According to DFT (r2SCAN), SrAg12 (I4/mmm) has a Bader volume averaged over Sr sites of 19.5 Å^3 and a Bader volume averaged over Ag sites of 19.4 Å^3.
At the r²SCAN+U+rVV10 level, pakhomovskyite (Co₃(PO₄)₂·8H₂O) shows a Bader volume averaged over Co sites of 9.2 Å^3, a Bader volume averaged over H sites of 1.6 Å^3, a Bader volume averaged over P sites of 2.8 Å^3 and a Bader volume averaged over O sites of 14.5 Å^3.
At the r²SCAN+U level, CsCoAcF₆ (Imma, #74) shows a Bader volume averaged over Cs sites of 36.0 Å^3, a Bader volume averaged over Co sites of 9.8 Å^3, a Bader volume averaged over Ac sites of 21.8 Å^3 and a Bader volume averaged over F sites of 15.9 Å^3.
At the DFT (r2SCAN) level, V₄MnFe₃ (P4/mmm, #123) shows a Bader volume averaged over V sites of 11.1 Å^3, a Bader volume averaged over Mn sites of 14.8 Å^3 and a Bader volume averaged over Fe sites of 15.0 Å^3.
At the r²SCAN+rVV10 level, NiS₂ (R-3m, #166) shows a Bader volume averaged over Ni sites of 8.9 Å^3 and a Bader volume averaged over S sites of 20.7 Å^3.
According to r²SCAN+rVV10, C₁₆H₁₃BrO₂S (P-1, #2) has a Bader volume averaged over C sites of 10.3 Å^3, a Bader volume averaged over H sites of 6.5 Å^3, a Bader volume averaged over O sites of 16.0 Å^3, a Bader volume averaged over S sites of 16.2 Å^3 and a Bader volume averaged over Br sites of 33.8 Å^3.
According to r²SCAN+rVV10, Ba(AsF6)2 (P1) has a Bader volume averaged over Ba sites of 23.0 Å^3, a Bader volume averaged over As sites of 5.1 Å^3 and a Bader volume averaged over F sites of 14.1 Å^3.
At the DFT (r2SCAN) level, ScPdZn₄ (F-43m, #216) shows a Bader volume averaged over Sc sites of 11.3 Å^3, a Bader volume averaged over Pd sites of 20.6 Å^3 and a Bader volume averaged over Zn sites of 14.5 Å^3.